- Y3Mg3Pt2Au (P-62m, hexagonal): r2SCAN meta-GGA ⟨q_Bader⟩(Y) 1.66 e, ⟨q_Bader⟩(Mg) 1.42 e, ⟨q_Bader⟩(Pt) -2.97 e, ⟨q_Bader⟩(Au) -3.31 e
- Zr7TiN8 (P4/mmm, tetragonal), neutral B interstitial, 32 atoms/cell: r2SCAN meta-GGA N(E) within ~0.4 eV of EF 0.297 states/eV per atom
- CmBS3 (Pna21): r2SCAN shifted to the HSE06 gap direct absorption onset at α = 1 μm⁻¹ 3.35 eV, calculated absorption onset energy minus bandgap 0.09 eV, direct absorption onset at α = 10 μm⁻¹ 3.60 eV, optical absorption coefficient for vertical transitions at a wavelength of 589 nm 0.00 per μm, ideal solar cell efficiency for a 0.5 μm thick absorber with direct absorption only 1.9 %
- Hf12N13 (P31m), (0001) surface: r2SCAN meta-GGA E_surf 2.3 J/m²